Computed values

Formula & Symmetry & Case & Functional & Remark & Result \\
\hline
HfZrO$_4$ & Pc, monoclinic & oxygen–hafnium divacancy ($\mathrm{V_{O}}$–$\mathrm{V_{Hf}}$), an ordered alloy & hybrid DFT (HSE06) & v_Hf–v_O(-6) may not be converged & metastable transition level ε(−6/−5) measured from the VBM 5.48 eV; metastable transition level ε(−6/−5) measured down from the CBM 0.10 eV \\
cubic In$_2$O$_3$ & - & F–C complex ($\mathrm{F_{O}}$–$\mathrm{C_{O}}$) & hybrid DFT (HSE06) & the host may rearrange around C_O–F_O(+5); C_O–F_O(+5) may not be converged & metastable transition level ε(+5/+6) measured from the VBM 0.89 eV; metastable transition level ε(+5/+6) measured down from the CBM 1.71 eV; metastable transition level ε(+4/+5) measured from the VBM 2.12 eV; metastable transition level ε(+4/+5) measured down from the CBM 0.48 eV \\